| crystal | space group | system | observed | theory | computed band-gap energy [eV] |
|---|---|---|---|---|---|
| BeZn2Rb2Se4 | Ibam | - | - | HSE06 hybrid DFT | 3.35 |
| SnMnTl4F12 | R-3m | under 6 GPa pressure | - | r2SCAN meta-GGA | 1.91 |
| Co2Mg3P2 | Cmcm | - | - | HSE06 hybrid DFT | 0.00 |
| rock salt AlN | - | under biaxial strain of +0.5% in the (001) plane | unstrained AlN (adamantine, P63mc): band gap = 6.2 eV (300 K) | HSE06 hybrid DFT | 5.92 |